DFT results

Calculations on ThCr2Si2-type Ni$_2$CeAs$_2$ with r2SCAN meta-GGA yield a log-log slope of magnetic moment versus volume of 1.06 and an incompressibility K of 108 GPa.
With r2SCAN meta-GGA, we obtain for Fe$_{12}$Ti$_2$P$_7$ in P$\bar{6}$ a log-log slope of magnetic moment versus volume of 3.51 and an incompressibility K of 178 GPa.
Calculations on ScLa$_2$Ge$_2$ in Immm with r2SCAN meta-GGA yield a log-log slope of magnetic moment versus volume of 0.14 and an incompressibility K of 65.1 GPa.
With r2SCAN meta-GGA, we obtain for PdCoY$_2$ in P4/mmm a log-log slope of magnetic moment versus volume of 1.15 and an incompressibility K of 86.3 GPa.
With r2SCAN meta-GGA, we obtain for GaFe$_5$Sc$_2$B$_2$ in P4/mbm a log-log slope of magnetic moment versus volume of 1.59 and an incompressibility K of 139 GPa.
Calculations on Ni$_6$Gd$_3$Si$_2$ in Im$\bar{3}$m with r2SCAN meta-GGA yield a log-log slope of magnetic moment versus volume of 0.07 and an incompressibility K of 121 GPa.
With r2SCAN meta-GGA, we obtain for RuCoHfSc in P4mm a log-log slope of magnetic moment versus volume of 2.41 and an incompressibility K of 148 GPa.
Calculations on PtNiFeV in I$\bar{4}$m2 with r2SCAN meta-GGA yield a log-log slope of magnetic moment versus volume of 1.40 and an incompressibility K of 196 GPa.
Calculations on Mn2FeO4 in C2/m with r²SCAN+U yield a log-log slope of magnetic moment versus volume of 0.27 and an incompressibility K of 166 GPa.
With r2SCAN meta-GGA, we obtain for MoTi$_2$Sc in P4/mmm a log-log slope of magnetic moment versus volume of 0.64.
With r2SCAN meta-GGA, we obtain for Rh$_3$Ni$_3$V$_2$ in Pmmm a log-log slope of magnetic moment versus volume of 7.66 and an incompressibility K of 234 GPa.
Calculations on NiSr$_6$Ba$_8$ in R$\bar{3}$ with r2SCAN meta-GGA yield a log-log slope of magnetic moment versus volume of 0.09 and an incompressibility K of 10.4 GPa.